AlCuIrNb (F$\bar{4}$3m, #216) was studied in TPSS, where its volume of the conventional unit cell (Z = 4) equals 234.1 Å³ and its volume per atom equals 14.63 Å³.
Within PBEsol, AlGaO$_{3}$ (P6$_{1}$, #169) is found to have a cell volume (Z = 6) of 385.2 Å³.
Within r²SCAN+rVV10, C$_{5}$H$_{8}$F$_{4}$N$_{2}$O (C2/c, #15) is found to have a unit cell volume of 675.9 Å³ and a number of formula units Z of 4.
Within r²SCAN, Sc$_{2}$Th (R$\bar{3}$m, #166) is found to have a volume of the unit cell (hexagonal axes, Z = 3) of 243.8 Å³.
Ti3Ta2Ru4Co (P4mm) was studied in r²SCAN, where its cell volume equals 146.3 Å³ and its number of atoms in the cell equals 10.
Within CHGNet 0.3.0 (machine-learned potential), niobium gallium carbide MAX phase is found to have a conventional cell volume of 117.9 Å³ and a number of formula units Z of 2.
Within r²SCAN, Au$_{2}$MgSnZn (P3m1, #156) is found to have a cell volume (5 atoms) of 99.43 Å³.
N$_{2}$TiV$_{4}$Zr (Imma, #74) was studied in GFN1-xTB (tight binding), where its unit-cell volume equals 361.5 Å³ and its number of formula units Z equals 4.
Within MS1, AlIn$_{5}$N$_{4}$Sb$_{2}$ (P3m1, #156) is found to have a unit cell volume of 228.5 Å³ and a number of atoms in the cell of 12.
Within r²SCAN, barium metasilicate (P2$_{1}$/c, #14) is found to have a cell volume V (Z = 8) of 617.6 Å³ and a volume per atom of 15.44 Å³.
Gd$_{2}$HfO$_{5}$ (Cmcm, #63) was studied in r²SCAN, where its unit-cell volume (32 atoms) equals 512.0 Å³.
Within r²SCAN, CoIrW (Imma, #74) (remark: doubtful) is found to have a conventional cell volume (Z = 4) of 164.7 Å³ and a volume per atom of 13.73 Å³.
Within PBEsol+U, MgS$_{2}$Se$_{2}$Zn$_{3}$ (Pm, #6) is found to have a conventional cell volume of 169.9 Å³ and a number of formula units Z of 1.
Ag$_{3}$Sc$_{4}$Zn (P4/mmm, #123) was studied in r²SCAN, where its conventional cell volume (8 atoms) equals 156.4 Å³.
Ta$_{5}$V$_{4}$W (P4/mmm, #123) was studied in MACE-MPA-0 (machine-learned potential), where its unit cell volume (10 atoms) equals 160.3 Å³ and its volume per atom equals 16.03 Å³.
Within r²SCAN, HgO$_{16}$Pt$_{7}$ (C2/m, #12) is found to have a unit cell volume (48 atoms) of 530.9 Å³.
Within PBEsol, CaRhSe3 (Cmcm) is found to have a cell volume V (20 atoms) of 403.1 Å³ and a volume per atom of 20.15 Å³.
Within r²SCAN+rVV10, CsAu3O2 (P-3m1) is found to have a unit cell volume (6 atoms) of 142.2 Å³.
Within B3LYP, cubic Laves phase Co$_{2}$Zr is found to have a volume of the unit cell of 372.7 Å³, a number of atoms in the cell of 24 and a volume per atom of 15.53 Å³.
AlGa$_{3}$NSb$_{3}$ (Pm, #6) was studied in PET-MAD-S 1.6 (machine-learned potential), where its unit cell volume (8 atoms) equals 186.3 Å³.
HgSbO3 (P-1) was studied in r²SCAN, where its volume of the conventional unit cell (Z = 2) equals 151.2 Å³ and its volume per atom equals 15.12 Å³.
Within PBE, CP$_{2}$V$_{4}$ (P$\bar{6}$2m, #189) is found to have a cell volume V (21 atoms) of 250.7 Å³.
CdHg$_{5}$S$_{2}$Se$_{4}$ (P1, #1) was studied in PET-OMAD-S (machine-learned potential), where its conventional cell volume equals 329.7 Å³ and its number of atoms in the cell equals 12.
C$_{2}$Ga$_{2}$Mo$_{3}$V (P3m1, #156) was studied in r²SCAN, where its cell volume V (8 atoms) equals 102.8 Å³.